[r²SCAN] tetragonal B2Fe4MnP (I4/mcm, no. 140): magnetic anisotropy field μ₀H_K calculated self-consistently with r²SCAN = -0.3 T, dimensionless magnetic hardness calculated self-consistently with r²SCAN = 0.00, self-consistent r2SCAN energy-product limit = 0 kJ/m³, r²SCAN-calculated μ_0M_s = 1.68 T